{"compound": "stannite Cu2HgSiTe4", "space_group": "I-42m", "system": "+1.6% uniaxial strain along [100], other dimensions held", "method": "PET-OMat-S (machine-learned potential)", "remark": "without LO-TO splitting", "top zone-centre optical mode [cm⁻¹]": 327}
{"compound": "La1 Lu1 O7 Si2", "space_group": "C2, No. 5", "method": "r2SCAN", "remark": "without LO-TO splitting", "top zone-centre optical mode [cm⁻¹]": 992}
{"compound": "Ag1 Al1 Sn1", "space_group": "F-43m, No. 216", "system": "on the lattice of PtAlSn", "method": "PBEsol", "remark": "without LO-TO splitting", "top zone-centre optical mode [cm⁻¹]": 222}
{"compound": "Al2 Ca3 O6", "space_group": "P21, No. 4", "method": "r2SCANh", "remark": "without LO-TO splitting", "top zone-centre optical mode [cm⁻¹]": 886}
{"compound": "Bi2 Mn1 Ni1 O6", "space_group": "C2/c, No. 15", "method": "r2SCAN+U", "remark": "without LO-TO splitting", "top zone-centre optical mode [cm⁻¹]": 639}
{"compound": "Cu2 In1 Mg3", "space_group": "P4/mmm, No. 123", "method": "HSE06", "remark": "without LO-TO splitting", "top zone-centre optical mode [cm⁻¹]": 258}
{"compound": "Bi1 F5 N2", "space_group": "Immm, No. 71", "system": "+2.4% shear strain between [010] and [100]", "method": "HSE06+D3(BJ)", "remark": "doubtful: the cell may not be fully relaxed; without LO-TO splitting", "top zone-centre optical mode [cm⁻¹]": 2476}
{"compound": "Ni1 V1", "space_group": "Pm-3m, No. 221", "method": "PBEsol", "remark": "without LO-TO splitting", "top zone-centre optical mode [cm⁻¹]": 170}
{"compound": "Mo2 P3", "space_group": "P-6m2, No. 187", "system": "+1.5% biaxial strain in the (0001) plane", "method": "HISS", "remark": "without LO-TO splitting", "top zone-centre optical mode [cm⁻¹]": 606}
{"compound": "Au1 Pd3", "space_group": "I4/mmm, No. 139", "method": "optB88-vdW", "remark": "without LO-TO splitting", "top zone-centre optical mode [cm⁻¹]": 198}
{"compound": "Ir3Ge7", "space_group": "Im-3m", "method": "r2SCAN", "remark": "without LO-TO splitting", "top zone-centre optical mode [cm⁻¹]": 283}
{"compound": "Be1 S1", "space_group": "P63mc, No. 186", "method": "r2SCAN", "remark": "without LO-TO splitting", "top zone-centre optical mode [cm⁻¹]": 673}